DFT results

Crystal	Symmetry	System	Theory	γ [mJ/(mol K²)]
Zr$_3$Ni$_3$Ge$_2$Si	P$\bar{6}$2m	-	PBEsol+DMFT	12.339
Ni3As2Te2	C2/m	-	PBEsol+DMFT	9.856
RuIrCuZn	F$\bar{4}$3m	-	PBEsol+DMFT	8.712
Ti$_3$Sn	I4/mmm	-	PBEsol+DMFT	12.664
ordered Ba$_{0.5}$Sr$_{0.5}$Co$_2$P$_4$	P4/mmm	at 3 GPa	PBEsol+DMFT	12.082
LaRu$_2$AsSi	I4mm	-	PBEsol+DMFT	4.795
V$_3$Fe$_5$	R32	-	PBEsol+DMFT	64.624
TaNbCrFe	P4mm	-	PBEsol+DMFT	9.332
MoSi$_4$C$_5$	P3m1	-	PBEsol+DMFT	3.60
Y$_2$Ni$_4$AlSi$_3$	P$\bar{4}$m2	under biaxial strain of -1.6% in the (001) plane	PBEsol+DMFT	15.50
Ag$_2$V$_2$TiS$_6$(110) slab	C2/m	9.5-Å-thick slab	PBEsol+DMFT	20.31
SrRhIrGe$_2$	I$\bar{4}$m2	under biaxial strain of +0.5% in the (110) plane	PBEsol+DMFT	3.050